compound & space group & case & functional & remark & result \\
\hline
CdNaO$_4$V (110) & Cmcm & O-terminated, with V, Na and 2 O beneath, from the bulk band edges & r2SCAN & - & surface electron affinity 3.6 eV \\
C10H12Br10S8 & P-1 & (001) surface, ending in H over H and C, from the bulk band edges & r2SCAN+rVV10 & - & surface electron affinity 3.8 eV \\
LaCrO3 & Pm-3m & (210) surface, ending in half a plane of LaO over CrO2, from the bulk band edges & r2SCAN+U & - & surface electron affinity 1.1 eV \\
KLiPdCl6 & P312 & (11-20) surface, 9.4 Å film & rSCAN & - & surface electron affinity 7.1 eV \\
C$_2$NiSr (100) & Amm2 & terminated by a half layer of Sr, with NiC$_2$ beneath, from the bulk band edges & r2SCAN & - & surface electron affinity 2.0 eV \\
GdScO3 & P63/mmc & (10-10) surface, ending in ScO2 over Gd2O2, from the bulk band edges & r2SCAN & - & surface electron affinity 2.1 eV \\
stannite copper cobalt tin selenide (112) & - & terminated by 2.5 Se (out of 3 Se), with Se beneath, from the bulk band edges & r2SCAN & - & surface electron affinity 5.5 eV \\
sulfuric anhydride (10$\bar{1}$) & P2$_1$/c & O-terminated, with S beneath, from the bulk band edges & r2SCAN+rVV10 & - & surface electron affinity 3.6 eV \\
F$_6$Sr$_2$Zn (011) & Cmce & terminated by ZnF$_2$ (out of Zn$_2$F$_6$), with a half layer of Sr, 3 F, a half layer of Sr and Zn$_2$F$_6$ beneath, from the bulk band edges & HSE06 & - & surface electron affinity 0.7 eV \\
Ba$_8$N$_7$Ni$_6$ (11$\bar{1}$) & C2/c & terminated by Ni (out of BaNi), with a half layer of Ba, Ba (out of BaNi) and N beneath, from the bulk band edges & r2SCAN & - & surface electron affinity 2.2 eV \\
CsCdAuS2 & Cmme & (111) surface, ending in half a plane of Au over Cs, from the bulk band edges & r2SCAN+rVV10 & - & surface electron affinity 1.8 eV \\
titanium(IV) carbonate (001) & P2$_1$/c & terminated by a half layer of O, with C beneath, from the bulk band edges & HSE06 & - & surface electron affinity 5.2 eV \\
CdCu$_2$S$_2$Se$_2$Si (201) & C2 & Cu-terminated, with Se beneath, from the bulk band edges & r2SCAN & - & surface electron affinity 4.1 eV \\
AsRhV (001) & Pnma & V-terminated, with As beneath, from the bulk band edges & r2SCAN & - & surface electron affinity 4.0 eV \\
Al$_3$GaP$_4$ (210) & P$\bar{4}$3m & terminated by a half layer of GaAl, with 2 P beneath, from the bulk band edges & r2SCAN & - & surface electron affinity 3.8 eV \\
AsClSe & - & atomically thin sheet & WC & - & electron affinity 4.4 eV \\
AgF$_4$OV (001) & P2$_1$/c & F-terminated, with F beneath, from the bulk band edges & r2SCAN & - & surface electron affinity 6.4 eV \\
AsBiHg (11$\bar{2}$0) & P3m1 & t$_{film}$ = 10.2 Å & HSE06 & doubtful: this k-mesh is coarse for a metal & surface electron affinity 3.7 eV \\
C4H12N2O10P2V2 & P21/c & (011) surface, ending in O over H, from the bulk band edges & HSE06 & - & surface electron affinity 2.9 eV \\
AlAuBr$_3$Cl & - & point defect Se$_{Br}$ (site 2 of 3) in a sheet, substituted fraction x = 1/18 & r2SCAN & doubtful & electron affinity 5.9 eV \\